Calculated properties

Crystal & Space group & Functional & Result \\
\hline
Cs2ZnS2 & Ibam, orthorhombic & r2SCAN+rVV10 & unit-cell volume 627.2 Å³; number of atoms in the cell 20 \\
Ge5SSe2Te2 & R3m & DFT-HSE06 & unit-cell volume (hexagonal axes) 700.9 Å³; number of formula units Z 3; volume per atom 23.36 Å³ \\
Sr3ScAs3 & Pnma & DFT-r2SCAN & unit-cell volume (28 atoms) 837.8 Å³ \\
Rh5Zn & P4/mmm, tetragonal & SevenNet-0 (machine-learned potential) & unit-cell volume (Z = 1) 85.82 Å³ \\
In4Al2P3Sb3 & Cm & DFT-r2SCAN & unit-cell volume (Z = 2) 680.2 Å³ \\
CsAg2F5 & C2/c, monoclinic & DFT-r2SCAN & unit-cell volume 593.0 Å³; number of atoms in the cell 32 \\
CaF2-type cobalt disilicide & - & DFT (LDA) & unit-cell volume (12 atoms) 147.7 Å³ \\
AgNbSe3 & Cmcm, orthorhombic & DFT-PBEsol & unit-cell volume 409.3 Å³; number of atoms in the cell 20 \\